Task: estimate the DFT-r2SCAN result for La1 Mg6 Sr1 [Amm2].
Answer: energy above hull 85 meV/atom, cohesive energy 2.04 eV/atom, states at Fermi level 0.91 per eV per atom, unenhanced Sommerfeld coefficient 17.12 mJ/(mol K²) and density 2.69 g/cm³

Task: estimate the DFT-r2SCAN result for Zr5Ru6Al [Immm].
Answer: energy above hull 0.0 meV/atom, cohesive energy 6.56 eV/atom, states at Fermi level 0.21 per eV per atom, unenhanced Sommerfeld coefficient 6.0 mJ/(mol K²) and density 9.03 g/cm³

Q: What does DFT-r2SCAN give for As2 Ba1 O6 [P6₃/mcm]?
A: The isochoric heat capacity (50 K) is 25.2 J/(mol K), the isochoric heat capacity (100 K) is 59.4 J/(mol K), the isochoric heat capacity (200 K) is 119.7 J/(mol K), the isochoric heat capacity (298 K) is 158.4 J/(mol K), the isochoric heat capacity (600 K) is 203.4 J/(mol K) and the isochoric heat capacity (1000 K) is 216.0 J/(mol K).

Q: What does DFT-r2SCAN give for Al1 Au2 Ti1 [Fm3̄m]?
A: The energy above hull is 38 meV/atom, the cohesive energy is 4.24 eV/atom, the states at Fermi level is 0.45 per eV per atom, the unenhanced Sommerfeld coefficient is 4.24 mJ/(mol K²), the density is 11.81 g/cm³ and the formation energy with spin-orbit coupling is -0.493 eV/atom.

Task: estimate the DFT-r2SCAN result for Ag1 Pd2 Te2 [C2/m].
Answer: energy above hull 111 meV/atom, cohesive energy 3.32 eV/atom, states at Fermi level 0.70 per eV per atom, unenhanced Sommerfeld coefficient 8.20 mJ/(mol K²), density 8.72 g/cm³ and formation energy with spin-orbit coupling -0.187 eV/atom

Task: estimate the PBEsol+DMFT result for Cu4 Nb3 [I4/mmm].
Answer: electronic heat capacity coefficient γ 10.381 mJ/(mol K²)

Task: estimate the DFT-r2SCAN result for CoRh3Si8 [Pm-3m].
Answer: mean linear thermal expansion coefficient at 300 K 8.096 10⁻⁶/K, mean Grüneisen parameter at 300 K 1.649, heat capacity at constant pressure at 300 K 266.3 J/(mol K) and entropy at 298.15 K 293.8 J/(mol K)

Q: What does PBEsol+DMFT give for Co5RhPt2 [P3m1]?
A: The electronic heat capacity coefficient γ is 161.20 mJ/(mol K²).

Task: estimate the DFT-r2SCAN result for In3 Sr1 [Cmcm].
Answer: energy above hull 37 meV/atom, cohesive energy 2.70 eV/atom, states at Fermi level 0.44 per eV per atom, unenhanced Sommerfeld coefficient 4.12 mJ/(mol K²) and density 6.23 g/cm³

Q: What does DFT-r2SCAN give for Au1 Y3 Zn1 [Cmcm]?
A: The energy above hull is 67 meV/atom, the cohesive energy is 3.96 eV/atom, the states at Fermi level is 0.66 per eV per atom, the unenhanced Sommerfeld coefficient is 7.75 mJ/(mol K²), the density is 7.02 g/cm³ and the formation energy with spin-orbit coupling is -0.527 eV/atom.

Q: What does DFT-r2SCAN give for α-titanium aluminum carbide 312 (Ti3AlC2)?
A: The isochoric heat capacity (50 K) is 6.6 J/(mol K), the isochoric heat capacity (100 K) is 36.0 J/(mol K), the isochoric heat capacity (200 K) is 84.6 J/(mol K), the isochoric heat capacity (298 K) is 111.0 J/(mol K), the isochoric heat capacity (600 K) is 137.4 J/(mol K) and the isochoric heat capacity (1000 K) is 145.2 J/(mol K).

Q: What does DFT-r2SCAN give for La6 Si1 Sn2 [Amm2]?
A: The energy above hull is 40 meV/atom, the cohesive energy is 4.55 eV/atom, the states at Fermi level is 0.71 per eV per atom, the unenhanced Sommerfeld coefficient is 15.03 mJ/(mol K²), the density is 6.30 g/cm³ and the formation energy with spin-orbit coupling is -0.688 eV/atom.

Task: estimate the PBEsol+DMFT result for Fe1 Ru1 Si1 [Cmcm].
Answer: electronic heat capacity coefficient γ 35.04 mJ/(mol K²)

Q: What does DFT-r2SCAN give for Fe3 Mg1 Rh4 [R3̄m]?
A: The energy above hull is 0.0 meV/atom, the cohesive energy is 5.03 eV/atom, the states at Fermi level is 0.30 per eV per atom, the unenhanced Sommerfeld coefficient is 5.68 mJ/(mol K²) and the density is 9.15 g/cm³.

Q: What does DFT-r2SCAN give for Li4 P2 Sr1 [R3̄m]?
A: The vibrational entropy (50 K) is 9.8 J/(mol K), the vibrational entropy (100 K) is 39.9 J/(mol K), the vibrational entropy (200 K) is 107.8 J/(mol K), the vibrational entropy (298 K) is 163.1 J/(mol K), the vibrational entropy (600 K) is 275.1 J/(mol K) and the vibrational entropy (1000 K) is 361.9 J/(mol K).

Task: estimate the DFT-r2SCAN result for Na1 P2 S6 Sc1 [Fdd2].
Answer: vibrational entropy (50 K) 31 J/(mol K), vibrational entropy (100 K) 89 J/(mol K), vibrational entropy (200 K) 194 J/(mol K), vibrational entropy (298 K) 273 J/(mol K), vibrational entropy (600 K) 432 J/(mol K) and vibrational entropy (1000 K) 556 J/(mol K)

Task: estimate the DFT-r2SCAN result for Ba4Nb4O11 [P4/mmm].
Answer: energy above hull 83 meV/atom, cohesive energy 6.36 eV/atom, states at Fermi level 0.22 per eV per atom, unenhanced Sommerfeld coefficient 10.1 mJ/(mol K²) and density 6.61 g/cm³

Q: What does DFT-r2SCAN give for YRh5 [P6/mmm]?
A: The energy above hull is 79 meV/atom, the cohesive energy is 5.54 eV/atom, the states at Fermi level is 1.16 per eV per atom, the unenhanced Sommerfeld coefficient is 16.44 mJ/(mol K²) and the density is 10.04 g/cm³.

Q: What does r2SCAN+rVV10 give for Eu1 S3 Sr2 [P3̄m1]?
A: The energy above hull is 12 meV/atom, the cohesive energy is 5.06 eV/atom, the states at Fermi level is 0.19 per eV per atom, the unenhanced Sommerfeld coefficient is 2.64 mJ/(mol K²) and the density is 4.42 g/cm³.

Task: estimate the DFT-r2SCAN result for Er2 Ni1 Sn6 [Cmmm] (remark: 4f levels left out).
Answer: energy above hull 0.0 meV/atom, states at Fermi level 0.31 per eV per atom, unenhanced Sommerfeld coefficient 6.57 mJ/(mol K²), density 8.60 g/cm³ and formation energy with spin-orbit coupling -0.460 eV/atom

Q: What does DFT-PBEsol give for CrVO4-type indium phosphate (InPO4) [Cmcm]?
A: The lowest optical phonon at the zone centre (negative if imaginary) is 86.48 cm⁻¹, the mean linear thermal expansion coefficient at 300 K is 5.878 10⁻⁶/K, the mean Grüneisen parameter at 300 K is 0.678, the heat capacity at constant pressure at 300 K is 101.34 J/(mol K) and the entropy at 298.15 K is 102.84 J/(mol K).

Q: What does r2SCAN+rVV10 give for Mo1 S3 Se1 W1 [P3m1]?
A: The isochoric heat capacity (50 K) is 19.8 J/(mol K), the isochoric heat capacity (100 K) is 57.6 J/(mol K), the isochoric heat capacity (200 K) is 109.2 J/(mol K), the isochoric heat capacity (298 K) is 128.4 J/(mol K), the isochoric heat capacity (600 K) is 144.0 J/(mol K) and the isochoric heat capacity (1000 K) is 147.6 J/(mol K).

Q: What does DFT-r2SCAN give for Ag1 Ca6 Cu2 [Immm]?
A: The energy above hull is 44 meV/atom, the cohesive energy is 2.66 eV/atom, the states at Fermi level is 0.78 per eV per atom, the unenhanced Sommerfeld coefficient is 16.47 mJ/(mol K²) and the density is 2.97 g/cm³.

Q: What does DFT-r2SCAN give for B1 Pd8 Sn2 [Immm]?
A: The energy above hull is 77 meV/atom, the cohesive energy is 4.50 eV/atom, the states at Fermi level is 0.35 per eV per atom, the unenhanced Sommerfeld coefficient is 9.1 mJ/(mol K²), the density is 10.89 g/cm³ and the formation energy with spin-orbit coupling is -0.358 eV/atom.

Task: estimate the DFT-r2SCAN result for Pt2 Ta1 Ti5 [P4̄m2].
Answer: energy above hull 0.0 meV/atom, cohesive energy 6.01 eV/atom, states at Fermi level 0.72 per eV per atom, unenhanced Sommerfeld coefficient 13.52 mJ/(mol K²), density 10.44 g/cm³ and formation energy with spin-orbit coupling -0.680 eV/atom

Q: What does PBEsol+DMFT give for the (110) surface of TiNiAl2 [P4/mmm] (4.0 Å film)?
A: The electronic heat capacity coefficient γ is 19.508 mJ/(mol K²).

Task: estimate the harmonic phonons in HSE06 (as a correction to r2SCAN's) result for Cu2 Rb2 S4 Ti1 [P4₂/mcm].
Answer: vibrational entropy at 298 K by HSE06 319.5 J/(mol K), harmonic heat capacity at 298 K by HSE06 206.1 J/(mol K), ratio of the lowest phonon gap's upper edge to its lower (1 if there is no gap) by HSE06 1.06, highest phonon at Γ without the LO shift by HSE06 456 cm⁻¹, most imaginary phonon (negative, or 0 if there is none) by HSE06 0 cm⁻¹ and lowest optical phonon at Γ (negative if imaginary) by HSE06 36 cm⁻¹

Task: estimate the DFT-r2SCAN result for Ca2PtZn4Ga3 [P-4m2].
Answer: energy above hull 70 meV/atom, cohesive energy 2.89 eV/atom, states at Fermi level 0.42 per eV per atom, unenhanced Sommerfeld coefficient 9.9 mJ/(mol K²), density 6.63 g/cm³ and formation energy with spin-orbit coupling -0.456 eV/atom

Task: estimate the PET-MAD, harmonic, at constant volume, on a structure that the potential relaxed and DFT didn't result for Lu2MoO5 [C2/m].
Answer: harmonic heat capacity at 298 K by a learned potential 159.2 J/(mol K)

Q: What does r2SCAN+rVV10 give for amorphous Al50Ba24Si18La8 oxynitride with 22% N (remark: a learned potential made the glass)?
A: The vibrational entropy at 300 K is 2.21 k_B per atom and the zero-point energy is 81.1 meV/atom.

Task: estimate the DFT-r2SCAN result for Ta2O5 [C2/m].
Answer: vibrational entropy (50 K) 9.8 J/(mol K), vibrational entropy (100 K) 36.4 J/(mol K), vibrational entropy (200 K) 93.8 J/(mol K), vibrational entropy (298 K) 142.1 J/(mol K), vibrational entropy (600 K) 245.0 J/(mol K) and vibrational entropy (1000 K) 329.7 J/(mol K)
When Ta2O5 (phase not stated) is measured, the standard entropy is 34.2 cal/(mol K) (298 K).

Q: What does DFT-r2SCAN give for Ni3ZnC [Pm-3m]?
A: The energy above hull is 108 meV/atom, the cohesive energy is 4.65 eV/atom, the states at Fermi level is 0.89 per eV per atom, the unenhanced Sommerfeld coefficient is 10.55 mJ/(mol K²) and the density is 8.10 g/cm³.